HoCuGeCl6 in R3 by HSE06 hybrid DFT (remark: 4f levels left out) -> calculated band gap 3.86 eV